DFT results

WTi3 (space group Cmmm); rev-vdW-DF2; unit-cell volume: 131.0 Å³; number of atoms in the cell: 8